rhombohedral NiKAsO4 in R-3 / r²SCAN+U (remark: without LO-TO splitting) / highest optical phonon frequency at Γ: 891 cm-1
rhombohedral MnAuS2 in R-3m / DFT-PBEsol (remark: without LO-TO splitting) / highest optical phonon frequency at Γ: 445 cm-1